Simulation summary

According to PBEsol+DMFT, tetragonal FeCo2InN (P4/mmm, No. 123) has a Sommerfeld coefficient γ of 55.20 mJ/(mol K²).
At the PBEsol+DMFT level, tetragonal FeZr2Ga2 (P4/mbm, No. 127) shows a Sommerfeld coefficient γ of 33.740 mJ/(mol K²).
According to PBEsol+DMFT, monoclinic NiHf (P2_1/m, No. 11) has a Sommerfeld coefficient γ of 3.004 mJ/(mol K²).
At the PBEsol+DMFT level, monoclinic CuRuCo4Ni4 (P2/m, No. 10) shows a Sommerfeld coefficient γ of 128.3 mJ/(mol K²).